With vdW-DF2, we obtain for IrIn2 (Fm-3m) (at the lattice parameters of IrPb2) a single-crystal elastic constant C44 of 11.37 GPa, a Voigt-Reuss-Hill Poisson ratio ν_VRH of 0.270, a longitudinal sound velocity vl (polycrystalline) of 2.342 km s⁻¹, a transverse sound velocity vt of the polycrystalline aggregate of 1.315 km s⁻¹ and a Debye temperature from elastic constants of 143.1 K. With DFT-r2SCAN, we obtain for PtPd2Zn (Pmmm) (at the lattice parameters of PtPd2Al) an average nearest-neighbor distance of 2.700 angstrom and a mean bond length between the Zn site and its 12 nearest neighbours of 2.747 angstrom. Calculations on the N_{O} defect in AgBO2 (Cc) (Wyckoff position 4a at (0.08, 0.04, 0.29), chemical potentials set by the host's decomposition phases) with r2SCAN with HSE06 band edges (remark: further charges may be stable) yield a midgap formation energy of 4.40 eV. Calculations on ordered Cs1.5Rb0.5CrO4 (P-3m1) with DFT-HSE06 yield a theoretical Eg (direct) of 4.61 eV and a theoretical SOC-corrected band gap of 4.56 eV. Calculations on Mg3Zn4O7 (R3m) with MACE-MPA-0 (machine-learned potential) yield a lowest zone-centre optic mode frequency (negative when imaginary) of 48.37 cm^-1. Calculations on Sc8As3PSe4 (R-3m) with DFT-r2SCAN yield a P 3p orbital occupancy per atom of 4.1, a barycentre of the filled part of the P 3p band referenced to the Fermi energy of -3.66 eV, a Se 4p orbital occupancy per atom of 4.8 and a barycentre of the filled part of the Se 4p band referenced to the Fermi energy of -4.78 eV. With DFT-r2SCAN, we obtain for CsKAgF6 (C2) a hole mass 19° off [101] of 12 m_e and a hole effective mass along [010] of 21 m_e. With r2SCAN+U+rVV10, we obtain for AgNiF2 (R-3m) a lightness in the CIE L*a*b* color space of 82, an a* coordinate in CIELAB color space of -14, a colour coordinate b* of 50 and a CIELAB chroma C* of 52.